DFT results

We ran HSE06 + SOC on CB electrons in Ba₂NCl (R3̄m) and found that its Seebeck coefficient at 300 K (doping 1e+18 per cm³) is -528 μV/K, its Seebeck coefficient at 300 K (doping 1e+19 per cm³) is -331 μV/K, its Seebeck coefficient at 300 K (doping 1e+20 per cm³) is -150 μV/K and its Seebeck coefficient at 300 K (doping 1e+21 per cm³) is -40 μV/K. When holes in In2S3 (Cmc21) is calculated with HSE06 + SOC, the Seebeck coefficient at 300 K (doping 1e+18 per cm³) is 674 μV/K, the Seebeck coefficient at 300 K (doping 1e+19 per cm³) is 476 μV/K, the Seebeck coefficient at 300 K (doping 1e+20 per cm³) is 282 μV/K and the Seebeck coefficient at 300 K (doping 1e+21 per cm³) is 111 μV/K. When CB electrons in AgBi(SO₄)₂ (R3̄) is calculated with HSE06 + SOC, the Seebeck coefficient at 300 K (doping 1e+18 per cm³) is -570 μV/K, the Seebeck coefficient at 300 K (doping 1e+19 per cm³) is -373 μV/K, the Seebeck coefficient at 300 K (doping 1e+20 per cm³) is -188 μV/K and the Seebeck coefficient at 300 K (doping 1e+21 per cm³) is -56 μV/K. We ran HSE06 + SOC on CB electrons in SrHgO₂ (R3̄m) and found that its Seebeck coefficient at 300 K (doping 1e+18 per cm³) is -613 μV/K, its Seebeck coefficient at 300 K (doping 1e+19 per cm³) is -415 μV/K, its Seebeck coefficient at 300 K (doping 1e+20 per cm³) is -224 μV/K and its Seebeck coefficient at 300 K (doping 1e+21 per cm³) is -78 μV/K.